* lithium barium fluoride LiBaF₃ (space group Pm-3m), +2% uniaxial deformation along [001]: PET-OMat-S (machine-learned potential) κl,avg (300 K) 1.887 W/m·K, lattice thermal conductivity perpendicular to the c axis at 300 K 2.008 W/m·K, κL along the c axis at 300 K 1.644 W/m·K, lattice thermal conductivity (κxx + κyy + κzz)/3 at 300 K with one isotope per element 1.894 W/m·K